crystal & space group & functional & result \\
\hline
Rb2SnSb & No. 57 & r2SCAN+rVV10 & distance to the convex hull 0.0 meV/atom; crystal binding energy relative to isolated atoms 2.49 eV per atom; DOS(E_F) 0.12 per eV per atom; bare linear specific-heat coefficient γ_b 1.16 mJ/(mol K²); mass density 4.45 g/cm^3; SOC-corrected formation energy -0.515 eV per atom \\
CuAg8Ga2 & No. 12 & r²SCAN & distance to the convex hull 66 meV/atom; crystal binding energy relative to isolated atoms 2.92 eV per atom; DOS(E_F) 0.27 per eV per atom; bare linear specific-heat coefficient γ_b 6.9 mJ/(mol K²); mass density 9.74 g/cm^3 \\